Simulation summary

We ran r2SCAN+rVV10 on Pb3GeSe4 (space group C2/m, #12) and found that its unit cell volume is 961.7 Å³ and its number of formula units Z is 4.
We ran SevenNet-0 (machine-learned potential) on MgCo2O4 (space group Fd-3m) and found that its unit cell volume (56 atoms) is 542.9 Å³ and its volume per atom is 9.694 Å³.
We ran r²SCAN on the Hf-Mn-Ga compound HfMn2Ga4 (space group Immm, #71) (remark: doubtful) and found that its volume of the conventional unit cell is 223.0 Å³ and its number of atoms in the cell is 14.
When B2 CoAl (space group Pm-3m) is calculated with MACE-MPA-0 (machine-learned potential), the volume of the conventional unit cell (Z = 1) is 23.16 Å³.
We ran r²SCAN on strontium platinum arsenide (SrPtAs) (space group P63/mmc, #194) and found that its cell volume V is 142.3 Å³ and its number of atoms in the cell is 6.
We ran HSE06 on BaAl2O(BO3)2 (space group R32, #155) and found that its volume of the conventional unit cell (hexagonal axes, Z = 3) is 535.7 Å³ and its volume per atom is 14.88 Å³.
We ran PBEsol on tantalum niobium phosphide (Ta2NbP3) (space group P-6, #174) and found that its cell volume V (6 atoms) is 105.3 Å³.
We ran r2SCAN+rVV10 on Sn2GeO6 (space group Pbcn, #60) and found that its volume of the unit cell (36 atoms) is 389.5 Å³.
When the La-Rh-In compound LaRhIn (space group P-62m, #189) is calculated with r²SCAN, the cell volume V is 209.2 Å³, the number of atoms in the cell is 9 and the volume per atom is 23.25 Å³.
When silver cadmium aluminum sulfide (AgCd2AlS4) (space group I-42m, #121) is calculated with r2SCANh, the cell volume is 371.5 Å³ and the number of formula units Z is 2.
We ran r2SCAN+U on Fe2P2O7 (iron(II) diphosphate) (space group P-1, #2) and found that its volume of the unit cell is 123.3 Å³, its number of atoms in the cell is 11 and its volume per atom is 11.21 Å³.
We ran optB86b-vdW on Hg3PoF6 (space group R-3, #148) and found that its unit cell volume (hexagonal axes) is 577.8 Å³ and its number of atoms in the cell is 30.
We ran r²SCAN on calcium cobalt gold nitride (Ca2CoAuN) (space group P4/mmm, #123) and found that its unit cell volume (Z = 1) is 89.75 Å³.
When dolomite-type BaB2SnO6 is calculated with PBEsol, the conventional cell volume (hexagonal axes, Z = 3) is 386.4 Å³.
When Ra2LaIrO6 (space group Fm-3m) is calculated with r²SCAN, the cell volume (Z = 4) is 648.4 Å³.
We ran r2SCAN+rVV10 on tantalum niobium nitride (TaNb2N) (space group Cmmm, #65) and found that its unit cell volume (Z = 2) is 118.2 Å³.
We ran HSE06 on cadmium tin telluride (CdSnTe2) (space group R-3m, #166) and found that its volume of the unit cell (hexagonal axes) is 719.0 Å³ and its number of atoms in the cell is 24.
When PdTe (space group R-3m) is calculated with r2SCAN+rVV10, the unit-cell volume (hexagonal axes, Z = 6) is 271.7 Å³.
We ran r2SCAN+U on Mo2O4(P2O7) (space group Cc, #9) and found that its volume of the conventional unit cell (Z = 4) is 818.4 Å³.
We ran r2SCAN+D3(BJ) on WMoSe4 (space group C2/m) and found that its unit-cell volume is 492.2 Å³ and its number of formula units Z is 4.
When the U-Pt-Cu compound UPt4Cu (space group F-43m, #216) is calculated with MS1, the conventional cell volume is 395.8 Å³ and the number of formula units Z is 4.
We ran PBEsol+D3 on cesium sodium antimonide (CsNa2Sb) (space group Fm-3m, #225) and found that its unit cell volume is 497.0 Å³ and its number of formula units Z is 4.
We ran rev-vdW-DF2 on MgCN2 (magnesium carbodiimide) (space group C2/m, #12) and found that its volume of the unit cell is 87.74 Å³ and its number of atoms in the cell is 8.
When zirconium titanium antimonide (ZrTiSb) (space group P4/nmm, #129) is calculated with PET-MAD-S 1.6 (machine-learned potential), the unit cell volume (6 atoms) is 124.4 Å³.
We ran r²SCAN on calcium lanthanum cobalt germanide (CaLaCo4Ge4) (space group P4/mmm, #123) and found that its unit cell volume is 165.0 Å³ and its number of formula units Z is 1.
We ran r2SCAN+U on FeF2 (iron difluoride) (space group Fddd, #70) and found that its cell volume V is 326.2 Å³, its number of formula units Z is 8 and its volume per atom is 13.59 Å³.
We ran PBE on epsilon-Ti2N (space group P42/mnm) and found that its volume of the unit cell (6 atoms) is 74.57 Å³.
When the Cu-Sn compound Cu3Sn (space group Pm-3m, #221) is calculated with LDA, the cell volume is 53.50 Å³ and the number of atoms in the cell is 4.
When Ag2SrSiS4 (space group I-42m, #121) is calculated with r²SCAN, the conventional cell volume is 351.4 Å³ and the number of atoms in the cell is 16.
We ran r²SCAN on Zr8C2N (space group C2/m, #12) and found that its conventional cell volume (22 atoms) is 401.3 Å³.
When potassium terbium dysprosium selenide (K3Tb2DySe6) (space group C2/m, #12) is calculated with r2SCAN+rVV10, the conventional cell volume is 685.4 Å³ and the number of atoms in the cell is 24.
We ran r²SCAN on ordered In0.75Ga0.25P (space group R3m, #160) and found that its unit cell volume (hexagonal axes, 24 atoms) is 585.1 Å³.